| Formula | Space group | System | Method | Remark | Result |
|---|---|---|---|---|---|
| KCrOsO₆ | No. 149 | - | r2SCAN | - | hole mass (in the ab plane) 1.6 m_e |
| Co₄NiIr₃ | No. 12 | - | r2SCAN | - | bulk modulus 237 GPa |
| CsSrPuBr₆ | No. 163 | - | r2SCAN+rVV10 | - | net moment 0.56 μB/atom |
| Sc2TiIr3 | P4/mmm | - | r2SCAN | - | nearest neighbours (Ti–Ir) 2.66 Å; nearest neighbours (Sc–Ir) 2.76 Å |
| PbZnSbF | No. 129 | - | PBEsol | - | density 8.109 g/cm³; mean distance to the nearest neighbour 2.639 Å; lattice constant a 4.168 Å; lattice constant c 9.745 Å; mean distance from the Pb site to its 4 nearest neighbours 2.546 Å |
| rock-salt AmS | - | - | r2SCAN | - | states at the Fermi level per eV per atom of its element (Am 6d) 0.17; states at the Fermi level per eV per atom of its element (Am 5f) 0.41; states at the Fermi level per eV per atom of its element (S 3p) 0.072 |
| Sc₆In₂O(1 0 0) surface | No. 225 | - | r2SCAN | - | surface energy 1.26 J/m2 |
| CuZn(SO₄)₂ | No. 14 | at 300 K | r2SCAN | - | lattice thermal conductivity (a) 2.4 W/(m K); lattice thermal conductivity (b) 2.9 W/(m K); lattice thermal conductivity (c) 2.7 W/(m K) |
| Ba₃Ca₂Au₂ | No. 12 | - | r2SCAN | - | bulk modulus 17 GPa |
| R-3 CaPdF6(01-12) on Pmc21 AlGaN2(100) [wurtzite (11-20)] | - | - | r2SCAN+rVV10 with HSE06 band edges | - | valence offset (film less substrate) -2.53 eV; conduction offset (film less substrate) -2.48 eV |
| β-Ga2O3 | C2/m | N on O's site next to interstitial Li | HSE06 | shallow levels aren't counted | highest stable charge 2 e; lowest stable charge 0 e |
| Zr₃AlC₂ MAX phase | - | - | r2SCAN | - | shear modulus 112 GPa; Young's modulus 270 GPa |